Simulation summary

We ran r2SCAN on GaNbTa₂ (space group P4/mmm) and found that its reflectance (450 nm) is 58 %, its reflectance (550 nm) is 57 %, its reflectance (633 nm) is 56 % and its reflectance (650 nm) is 57 %.
When Sc₂Si₄W₃ (space group P2₁/c) is calculated with r2SCAN, the reflectance (450 nm) is 47 %, the reflectance (550 nm) is 48 %, the reflectance (633 nm) is 53 % and the reflectance (650 nm) is 53 %.
We ran r2SCAN on AlGe₈Y₄ (space group Pmm2) and found that its reflectance (450 nm) is 52 %, its reflectance (550 nm) is 58 %, its reflectance (633 nm) is 62 % and its reflectance (650 nm) is 63 %.
When BaCu₂Ga₃ (space group Cmcm) is calculated with r2SCAN, the reflectance (450 nm) is 58 %, the reflectance (550 nm) is 59 %, the reflectance (633 nm) is 60 % and the reflectance (650 nm) is 60 %.
When AgAs₂CuSe₄ (space group Fmm2) is calculated with r²SCAN+rVV10, the reflectance (450 nm) is 49 %, the reflectance (550 nm) is 56 %, the reflectance (633 nm) is 62 % and the reflectance (650 nm) is 63 %.
We ran r2SCAN on Au12Zn3In (space group P4/mmm) and found that its reflectance (450 nm) is 54 %, its reflectance (550 nm) is 58 %, its reflectance (633 nm) is 70 % and its reflectance (650 nm) is 73 %.
We ran r2SCAN on Ni2GaAl2 (space group P-3m1) and found that its reflectance (450 nm) is 42 %, its reflectance (550 nm) is 46 %, its reflectance (633 nm) is 50 % and its reflectance (650 nm) is 50 %.
When CuSb₂Sr (space group P4/nmm) is calculated with r²SCAN+rVV10, the reflectance (450 nm) is 23 %, the reflectance (550 nm) is 45 %, the reflectance (633 nm) is 59 % and the reflectance (650 nm) is 61 %.
We ran r2SCAN on HfVZn4 (space group F-43m) and found that its reflectance (450 nm) is 56 %, its reflectance (550 nm) is 56 %, its reflectance (633 nm) is 58 % and its reflectance (650 nm) is 58 %.
When AgIn₁₂La₄ (space group Im3̄m) is calculated with r2SCAN, the reflectance (450 nm) is 63 %, the reflectance (550 nm) is 69 %, the reflectance (633 nm) is 72 % and the reflectance (650 nm) is 72 %.
When Al₄Ba₂GaIn₃ (space group P4̄m2) is calculated with r2SCAN, the reflectance (450 nm) is 64 %, the reflectance (550 nm) is 60 %, the reflectance (633 nm) is 58 % and the reflectance (650 nm) is 58 %.
We ran r2SCAN on AgRhS₃Sn (space group Cmcm) and found that its reflectance (450 nm) is 35 %, its reflectance (550 nm) is 37 %, its reflectance (633 nm) is 41 % and its reflectance (650 nm) is 41 %.
We ran r2SCAN on Al₂MgZn (space group I4/mmm) and found that its reflectance (450 nm) is 88 %, its reflectance (550 nm) is 85 %, its reflectance (633 nm) is 81 % and its reflectance (650 nm) is 79 %.
When Al₄IrNiY₂ (space group Amm2) is calculated with r2SCAN, the reflectance (450 nm) is 50 %, the reflectance (550 nm) is 52 %, the reflectance (633 nm) is 54 % and the reflectance (650 nm) is 55 %.
When β-IrTi (space group Pm3̄m) is calculated with r2SCAN, the reflectance (450 nm) is 48 %, the reflectance (550 nm) is 49 %, the reflectance (633 nm) is 45 % and the reflectance (650 nm) is 44 %.
When Pd₂SbTe₂ (space group C2/m) is calculated with r2SCAN, the reflectance (450 nm) is 64 %, the reflectance (550 nm) is 67 %, the reflectance (633 nm) is 68 % and the reflectance (650 nm) is 68 %.
We ran r2SCAN on AsNiTi₂ (space group P2₁/m) and found that its reflectance (450 nm) is 51 %, its reflectance (550 nm) is 50 %, its reflectance (633 nm) is 50 % and its reflectance (650 nm) is 50 %.
When Pt₂RhSc₃ (space group Cmmm) is calculated with r2SCAN, the reflectance (450 nm) is 24 %, the reflectance (550 nm) is 49 %, the reflectance (633 nm) is 63 % and the reflectance (650 nm) is 63 %.
We ran r2SCAN on GaS₂Sc₆Te₃ (space group C2/m) and found that its reflectance (450 nm) is 31 %, its reflectance (550 nm) is 34 %, its reflectance (633 nm) is 42 % and its reflectance (650 nm) is 43 %.
When Ag₃Au₈Sr₃ (space group Immm) is calculated with r2SCAN, the reflectance (450 nm) is 47 %, the reflectance (550 nm) is 58 %, the reflectance (633 nm) is 68 % and the reflectance (650 nm) is 68 %.
We ran r2SCAN on CGe₃Lu₅ (space group P6₃/mcm) and found that its reflectance (450 nm) is 48 %, its reflectance (550 nm) is 43 %, its reflectance (633 nm) is 40 % and its reflectance (650 nm) is 40 %.
We ran r2SCAN on Ir₃Si₂Y (space group P6/mmm) and found that its reflectance (450 nm) is 55 %, its reflectance (550 nm) is 63 %, its reflectance (633 nm) is 63 % and its reflectance (650 nm) is 62 %.
When YTa3C4 (space group Cmmm) is calculated with r2SCAN, the reflectance (450 nm) is 38 %, the reflectance (550 nm) is 31 %, the reflectance (633 nm) is 31 % and the reflectance (650 nm) is 32 %.
When Cu₄PdPt₄ (space group I4/mmm) is calculated with r2SCAN, the reflectance (450 nm) is 58 %, the reflectance (550 nm) is 63 %, the reflectance (633 nm) is 71 % and the reflectance (650 nm) is 72 %.